Simulation summary

When Ba3MgAu in C2/m is calculated with DFT (r2SCAN), the conventional cell volume is 900.2 Å³ and the number of atoms in the cell is 20.
We ran hybrid DFT (HSE06) on ordered Rb0.5K1.5ZnSe2 in Cm and found that its cell volume V (20 atoms) is 613.5 Å³.
When NaRhSn in P4/nmm is calculated with DFT (r2SCAN), the unit cell volume (6 atoms) is 135.3 Å³.
When CaAg2Sn2 in Fmmm is calculated with DFT (PBEsol), the volume of the conventional unit cell is 475.2 Å³ and the number of formula units Z is 4.
We ran DFT (r2SCAN) on Cd2HgSeTe2 in I-4m2 and found that its unit cell volume (12 atoms) is 396.2 Å³.
When Sr2TiSnO6 in P4/mmm is calculated with DFT (PBE), the cell volume V (Z = 1) is 132.4 Å³.
When Ca2ScIn3O8 in Cm is calculated with hybrid DFT (HSE06), the unit-cell volume (Z = 2) is 347.7 Å³.
We ran DFT (PBE) on CoFe in P-6m2 (remark: doubtful) and found that its conventional cell volume (Z = 1) is 20.44 Å³ and its volume per atom is 10.22 Å³.
When NaHg2SI in P4/mmm is calculated with DFT (r2SCAN), the unit cell volume (5 atoms) is 153.3 Å³ and the volume per atom is 30.65 Å³.
When Zn7Ga2Ge3O16 in P2 is calculated with DFT (r2SCAN), the volume of the unit cell (Z = 1) is 290.4 Å³.
We ran DFT (PBE) on CoPtNi in Imm2 and found that its unit-cell volume (6 atoms) is 75.84 Å³.
When NbCo2Al in P4/mmm is calculated with MACE-MPA-0 (machine-learned potential), the unit cell volume is 52.14 Å³ and the number of formula units Z is 1.
We ran DFT (r2SCAN) on Ba3SrMg2Si4O14 in Cm and found that its volume of the conventional unit cell (48 atoms) is 713.8 Å³.
When NbNi2 in Cmcm is calculated with DFT (PBEsol), the unit cell volume (12 atoms) is 153.4 Å³ and the volume per atom is 12.79 Å³.
When ZnLaScO4 in I4mm is calculated with CHGNet 0.3.0 (machine-learned potential), the unit cell volume (Z = 2) is 180.7 Å³.
We ran r2SCAN+rVV10 on Zr2AsTe2 in R-3m and found that its unit cell volume (hexagonal axes) is 392.7 Å³ and its number of atoms in the cell is 15.
We ran DFT (r2SCAN) on ordered Cd0.4Hg0.6S0.8Se0.2 in Imm2 and found that its conventional cell volume (20 atoms) is 531.0 Å³ and its volume per atom is 26.55 Å³.
When Mn5PtC2 in Immm is calculated with DFT (r2SCAN), the volume of the unit cell is 184.2 Å³, the number of atoms in the cell is 16 and the volume per atom is 11.52 Å³.
We ran DFT (PBEsol) on TaSn2 in P6422 and found that its unit-cell volume is 181.9 Å³, its number of atoms in the cell is 9 and its volume per atom is 20.21 Å³.
When ordered HgS0.25Se0.25Te0.5 in P2/m is calculated with MACE-MPA-0 (machine-learned potential), the unit cell volume is 211.4 Å³ and the number of atoms in the cell is 8.
We ran DFT (PBEsol) on TiRh2Sn in Fmmm and found that its cell volume is 244.2 Å³ and its number of atoms in the cell is 16.
We ran PET-MAD-S 1.6 (machine-learned potential) on Mg2AuSn in P4/mmm and found that its cell volume V (Z = 1) is 81.39 Å³.
We ran DFT (r2SCAN) on Cu16Zn7FeSn8Se24S8 in P1 and found that its cell volume V is 1422 Å³ and its number of atoms in the cell is 64.
When HfCo2Ge in P4/mmm is calculated with DFT (PBEsol), the unit-cell volume is 53.67 Å³, the number of atoms in the cell is 4 and the volume per atom is 13.42 Å³.
We ran DFT (r2SCAN) on ThPS in P4/nmm and found that its volume of the conventional unit cell is 129.8 Å³ and its number of atoms in the cell is 6.
We ran DFT (r2SCAN) on Co2Ni in C2/m and found that its conventional cell volume (12 atoms) is 127.8 Å³ and its volume per atom is 10.65 Å³.
When Ga2TiBr6 in P63mc is calculated with r2SCAN+D4, the unit-cell volume (18 atoms) is 549.0 Å³.
We ran r2SCAN+U on In2GaNpCl6 in R3 and found that its unit cell volume (hexagonal axes, Z = 3) is 980.7 Å³.
We ran DFT (r2SCAN) on Sc3Al5O12 in R-3 and found that its cell volume V (hexagonal axes, Z = 6) is 1158 Å³ and its volume per atom is 9.650 Å³.
When CuGaCl4 in C2221 is calculated with DFT (r2SCAN), the unit cell volume (24 atoms) is 611.3 Å³.
We ran r2SCAN+rVV10 on BaCuScTe2S in Cmcm and found that its unit-cell volume (24 atoms) is 623.0 Å³ and its volume per atom is 25.96 Å³.
When SrLa2Rh9 in R-3m is calculated with DFT (r2SCAN), the unit cell volume (hexagonal axes) is 652.0 Å³, the number of formula units Z is 3 and the volume per atom is 18.11 Å³.